Computed values

CrBO₄ (#82) by PET-OMat-S (machine-learned potential) -> unit-cell volume 158.4 Å³, number of atoms in the cell 12
InGa3Al2Sb6 (Cm) by PBEsol -> unit cell volume 714.4 Å³, number of formula units Z 2